Ag2ZnSnS3Se (P1) | GGA-PBEsol | unit-cell volume (8 atoms) 184.3 Å³
Sb2O5 (C2/c) | MACE-MPA-0 (machine-learned potential) | unit-cell volume 335.1 Å³ | number of atoms in the cell 28
rhombohedral Ti3Si4C7 (#160) | PET-OMat-S (machine-learned potential) | unit-cell volume (hexagonal axes) 490.6 Å³ | number of formula units Z 3 | volume per atom 11.68 Å³
monoclinic Hg4Zn2Se2STe3 (#6) | Stillinger-Weber (force field) | unit-cell volume 339.3 Å³ | number of formula units Z 1
orthorhombic GdMn12 (#44) | r2SCAN meta-GGA | unit-cell volume (Z = 2) 417.6 Å³
orthorhombic KCuS (#62) | GGA-PBE | unit-cell volume 365.3 Å³ | number of formula units Z 4
cubic InB3As4 (#215) | MS2 | unit-cell volume 135.2 Å³ | number of formula units Z 1
monoclinic PbMg5Te2Se4 (#8) | GGA-PBEsol | unit-cell volume 709.2 Å³ | number of atoms in the cell 24
A-type Nd2O3 | OFR2 | unit-cell volume 73.44 Å³ | number of atoms in the cell 5
monoclinic Rb2YScS4 (#10) | r2SCAN meta-GGA | unit-cell volume (Z = 1) 207.2 Å³
rhombohedral Bi6TaO12 (#148) | r2SCAN meta-GGA | unit-cell volume (hexagonal axes, Z = 3) 874.4 Å³
tetragonal BaPd3Ge (#107) | r2SCAN meta-GGA | unit-cell volume 206.7 Å³ | number of atoms in the cell 10 | volume per atom 20.67 Å³
Ag (C2/m) | r2SCAN+rVV10 | unit-cell volume 1974 Å³ | number of atoms in the cell 114
RbMo3S3 (P63/m) | r2SCAN meta-GGA | unit-cell volume 317.1 Å³ | number of formula units Z 2
trigonal CsCaUI6 (#163) | r2SCAN+U | unit-cell volume (18 atoms) 974.7 Å³
tetragonal Gd2HfN2S2 (#139) | GGA-PBEsol | unit-cell volume 239.1 Å³ | number of atoms in the cell 14